Computed values

According to HSE, Cd2SnS4 [I-42m, tetragonal] has a cell volume (14 atoms) of 380.5 Å³.
According to GGA-PBEsol, IrCo2Al4 [R-3m, rhombohedral] has a unit cell volume (hexagonal axes) of 279.1 Å³ and a number of atoms in the cell of 21.
According to GFN1-xTB (tight binding), Mo2SSe3 [P3m1, trigonal] (remark: doubtful: it relaxed to a cell whose proportions differ from the given one's by over 8%) has a unit cell volume (6 atoms) of 117.7 Å³ and a volume per atom of 19.61 Å³.
At the GGA-PBEsol level, tetragonal EuVO4 [I41/amd, tetragonal] shows a volume of the conventional unit cell (24 atoms) of 331.6 Å³.
According to MACE-MPA-0 (machine-learned potential), Ba2GaSnAs [P21/m] has a cell volume V (Z = 2) of 361.3 Å³ and a volume per atom of 36.13 Å³.
According to GGA-PBEsol, Sc6N3S2O [C2/m, monoclinic] has a unit-cell volume of 311.7 Å³ and a number of formula units Z of 2.
At the PET-OMat-S (machine-learned potential) level, KCrO2 [R-3m] (remark: not the ground state) shows a unit-cell volume (hexagonal axes) of 152.0 Å³ and a number of formula units Z of 3.
At the r²SCAN level, CaGa4O7 [P21/m, monoclinic] shows a unit cell volume of 291.6 Å³ and a number of atoms in the cell of 24.
According to r²SCAN, CaHfO3 [P4mm, tetragonal] has a conventional cell volume (5 atoms) of 69.15 Å³.
At the r2SCAN+rVV10 level, Ge2ZnO2BrCl [P-1, triclinic] shows a unit cell volume (14 atoms) of 253.7 Å³.
According to PBE+U, RbFeAs3O9 [P-6c2, hexagonal] has a unit cell volume (28 atoms) of 467.0 Å³.
According to GGA-PBEsol, Ag2CuPS4 [Aem2, orthorhombic] has a cell volume V of 616.0 Å³ and a number of formula units Z of 4.
According to r2SCAN+rVV10, PbIn2Te2Se2 [Cccm, orthorhombic] has a unit cell volume of 882.0 Å³ and a number of formula units Z of 4.
According to GGA-PBEsol, Ba5SrLu4O10Te2 [I4mm, tetragonal] has a volume of the unit cell of 860.7 Å³ and a number of atoms in the cell of 44.
At the PET-OMat-S (machine-learned potential) level, CuGaSi [F-43m, cubic] shows a unit cell volume (Z = 4) of 194.4 Å³.
At the GGA-PBEsol level, VW3 [Fm-3m, cubic] shows a cell volume (Z = 4) of 239.7 Å³.
According to PET-MAD-S 1.6 (machine-learned potential), InGa2AlP4 [P3m1, trigonal] has a volume of the conventional unit cell of 173.1 Å³ and a number of atoms in the cell of 8.
According to r2SCAN+D4, wulfenite (PbMoO4) [I41/a] has a unit-cell volume (24 atoms) of 360.0 Å³.
At the r²SCAN level, BaPd2Cd2 [I4/mmm, tetragonal] shows a unit cell volume (10 atoms) of 240.4 Å³.
At the rev-vdW-DF2 level, HfSnSe2Te2 [Pm, monoclinic] shows a unit-cell volume of 174.9 Å³ and a number of formula units Z of 1.
At the GGA-PBEsol level, Al5P3NSb [R3m] shows a unit cell volume (hexagonal axes) of 592.5 Å³, a number of formula units Z of 3 and a volume per atom of 19.75 Å³.
At the r²SCAN level, Sc2CoPd [P4/mmm, tetragonal] shows a cell volume V of 67.56 Å³ and a number of atoms in the cell of 4.
At the PBE+D3(BJ) level, TiZr3SSe7 [P3m1] shows a unit cell volume of 275.9 Å³ and a number of atoms in the cell of 12.
According to WC, CsKSeS [P3m1, trigonal] has a unit cell volume of 145.7 Å³, a number of atoms in the cell of 4 and a volume per atom of 36.43 Å³.